DFT results

r²SCAN run on V2Fe2Co (Cmcm) finished: D(E_F) = 0.90 per eV per atom
r²SCAN run on Na2Ba3Pd (Cmmm) finished: D(E_F) = 0.62 per eV per atom
r²SCAN run on Ba3Sr3ZnIn2 (P-62m, No. 189) finished: D(E_F) = 0.90 per eV per atom
r²SCAN run on UCoSn (P-62m, No. 189) finished: D(E_F) = 0.50 per eV per atom
r²SCAN run on YRuIn4 (Pmma) finished: D(E_F) = 0.31 per eV per atom
r²SCAN run on B2 AuCd (Pm-3m) finished: D(E_F) = 0.24 per eV per atom
r²SCAN run on CaLaY4 (C2/m, No. 12) finished: D(E_F) = 0.94 per eV per atom
r²SCAN run on Zr6CuP2 (P-62m, No. 189) finished: D(E_F) = 0.90 per eV per atom
r²SCAN run on YPt2Al3 (C2/m, No. 12) finished: D(E_F) = 0.42 per eV per atom
r²SCAN run on ordered In0.4Ga0.4Al0.2 (P4/mbm, No. 127) finished: D(E_F) = 0.41 per eV per atom
r²SCAN run on AlTa4Se8 (F-43m, No. 216) finished: D(E_F) = 0.55 per eV per atom
r²SCAN run on Sr8Pd2In (C2/m, No. 12) finished: D(E_F) = 0.80 per eV per atom
r²SCAN run on VWRh6 (P-6m2, No. 187) finished: D(E_F) = 0.59 per eV per atom
r2SCAN+rVV10 run on Ni5GaTe2 (I4/mmm, No. 139) finished: D(E_F) = 0.36 per eV per atom
r²SCAN run on NiRu4P3 (P63mc, No. 186) finished: D(E_F) = 0.42 per eV per atom
r²SCAN run on YMg2Pt2 (I4/mmm, No. 139) finished: D(E_F) = 0.45 per eV per atom
r²SCAN run on HfPt6Zn5 (Cmmm, No. 65) finished: D(E_F) = 0.19 per eV per atom
r²SCAN run on SrCaPd (P21/c) finished: D(E_F) = 0.48 per eV per atom
r²SCAN run on Sr2IrAl3 (P63/mmc, No. 194) finished: D(E_F) = 0.51 per eV per atom
r²SCAN run on Y6As2P3Te (C2/m, No. 12) finished: D(E_F) = 0.17 per eV per atom
r²SCAN run on SrCo2Ga2 (I4/mmm, No. 139) finished: D(E_F) = 0.089 per eV per atom
r2SCAN+rVV10 run on CsHgBr3 (Pm-3m, No. 221) finished: D(E_F) = 0.14 per eV per atom
r²SCAN run on ZrRu6P4 (P-6m2, No. 187) finished: D(E_F) = 0.36 per eV per atom
r²SCAN run on Ti3ZnIn2 (P4/mmm, No. 123) finished: D(E_F) = 0.45 per eV per atom
r²SCAN run on SrIr (Cmcm, No. 63) finished: D(E_F) = 0.44 per eV per atom
r²SCAN run on Nb5Rh6Ga (Immm, No. 71) finished: D(E_F) = 0.48 per eV per atom
r2SCAN+rVV10 run on Sc4CBr4Cl (C2/m, No. 12) finished: D(E_F) = 0.41 per eV per atom
r2SCAN+rVV10 run on Cu2RuCl6 (R-3, No. 148) finished: D(E_F) = 0.52 per eV per atom
r²SCAN run on BaNb4O5F (P4/mmm, No. 123) finished: D(E_F) = 0.18 per eV per atom
r²SCAN run on RuIr6Zn (P4/mmm) finished: D(E_F) = 0.73 per eV per atom
r2SCAN+rVV10 run on La6AsP2S3 (C2/m, No. 12) finished: D(E_F) = 0.36 per eV per atom
r²SCAN run on ScTa4C5 (R-3m) finished: D(E_F) = 0.26 per eV per atom